Calculated properties

AM05 gives Ta7Ir [I4/mmm] (remark: doubtful: it includes the strain energy of another functional's geometry) a ΔHf of -0.21 eV per atom.

r2SCAN gives a (001)-oriented CaZn2Ge2 surface [I4/mmm] (top layer a half layer of Ca, then Ge) a perpendicular relaxation of the outermost calcium atoms away from the slab's central plane of -0.35 Å.

optB88-vdW gives HfW [Fd-3m] an average DOS within approximately ±0.2 eV of the Fermi level of 1.155 states/eV per atom and a mean Fermi velocity ⟨vF⟩ of 5.304 10⁵ m/s.

r2SCAN+U predicts that Ag2ZnMnO4 [P2/m] has a hull distance of 0.0 meV atom⁻¹ and a crystallographic density Dx of 6.90 g/cm^3.

r2SCAN with HSE06 band edges gives the v_O defect in ScVO2(SeO3)2 [P21/c] (4e site (0.5, 0.57, 0.97)) a (2+/+) charge transition level above the VBM of 1.52 eV, a (2+/+) charge transition level below the CBM of 2.44 eV, a (+/0) charge transition level above the VBM of 2.33 eV, a (+/0) charge transition level below the CBM of 1.63 eV, a (0/-) charge transition level above the VBM of 2.66 eV and a (0/-) charge transition level below the CBM of 1.30 eV.

r2SCAN+rVV10 gives ScAlN2(100) [wurtzite (11-20)] on top of LuVO4(110) a work of separation W_sep of 1.53 J/m2, a shortest distance across the interface of 1.80 Å and an interface dipole (ID) of 0.390 eV.

HSE03 gives the (100) surface of CaAuZn3 [I4mm] (8.1 Å film) an average DOS within approximately ±0.2 eV of the Fermi level of 0.389 states/eV per atom.

derived from DFT (r2SCAN) gives Be2O(NO3)2 [Pa-3] a band gap of the r2SCAN starting point for G0W0 of 1.98 eV.